Within r²SCAN+rVV10, SnSb2Te4 (space group R-3m) (at 6 GPa) is found to have a change in volume of -11.13 %.
Within hybrid DFT (HSE06), Cr2AgScO8 (space group I-4m2, #119) (at 4 GPa) is found to have a change in volume of -3.547 %.
In2ZnNb3 (space group P4/mmm, #123) (at 9 GPa) was studied in DFT (r2SCAN), where its change in volume equals -5.408 %.
Within r²SCAN+rVV10, SnPb2Br6 (space group R-3m, #166) (at 2 GPa) is found to have a change in volume of -8.317 %.
Al2GaN3 (space group P3m1, #156) (at 4.5 GPa) was studied in DFT (r2SCAN), where its change in volume equals -2.059 %.
SnHf2S6 (space group P-3m1, #164) (at 1 GPa) was studied in HSE06+D3, where its change in volume equals -3.926 %.
Within r²SCAN+D3(BJ), tantalum(IV) sulfide (space group R-3m, #166) (at 0.5 GPa) is found to have a change in volume of -1.172 %.